Computed values

Within HSE06 hybrid DFT, Zn4CuPS3 (P3m1) is found to have a unit cell volume of 170.8 Å³ and a number of formula units Z of 1. Within r²SCAN+D3(BJ), NbW3Se7Te (P3m1) is found to have a unit cell volume of 257.4 Å³ and a number of formula units Z of 1. ZnMgO2 (P-6m2) was studied in optB88-vdW, where its unit cell volume equals 46.12 Å³, its number of formula units Z equals 1 and its volume per atom equals 11.53 Å³. Within r²SCAN+rVV10, Cs2NaBAs2 (C2/m) is found to have a unit cell volume of 802.1 Å³, a number of atoms in the cell of 24 and a volume per atom of 33.42 Å³. Within r²SCAN+rVV10, SnPb5Cl12 (C2/m) is found to have a cell volume (36 atoms) of 1076 Å³ and a volume per atom of 29.88 Å³. Within PET-MAD-S 1.6 (machine-learned potential), Al2InP2N (P3m1) is found to have a volume of the unit cell (6 atoms) of 111.7 Å³ and a volume per atom of 18.61 Å³. Within PET-MAD-S 1.6 (machine-learned potential), löllingite (iron diarsenide) is found to have a unit cell volume (Z = 2) of 89.93 Å³. Pd6AuBi (P4/mmm) was studied in r²SCAN+rVV10, where its cell volume V (Z = 1) equals 128.8 Å³ and its volume per atom equals 16.10 Å³.